HSE run on B₀.₀₆₇Ga₀.₉₃₃P in P6₃mc, random solid solution finished: Ec(k ≈ (0.45, 0, 0.33)) − E_VBM = 2.19 eV
HSE run on Ba₀.₃₅Sr₀.₆₅WO₄ in I4₁/a, random solid solution finished: energy gap to the conduction band edge at the zone-boundary point k = (0, 0, 1) = 6.23 eV, Ec(k ≈ (0.36, 0.54, 0)) − E_VBM = 6.34 eV, Ec(k ≈ (0.3, 0.06, 1)) − E_VBM = 6.44 eV
HSE run on Mg0.367Zn0.633SiAs2 in I-42d, random alloy finished: Ec(k ≈ (0.07, 0, 1)) − E_VBM = 1.99 eV, energy gap to the conduction band edge at the zone-boundary point k = (0.5, 0.5, 0) = 2.14 eV
HSE run on AlTa₀.₂₅Nb₀.₇₅O₄ in C2/m, random solid solution finished: Ec(k ≈ (0.45, 0, 0.31)) − E_VBM = 5.20 eV, Ec(k ≈ (0.83, 0, −0.17)) − E_VBM = 5.28 eV, Ec(k ≈ (0.03, 0.43, 0.48)) − E_VBM = 5.51 eV, Ec(k ≈ (0.11, 0.42, −0.3)) − E_VBM = 5.52 eV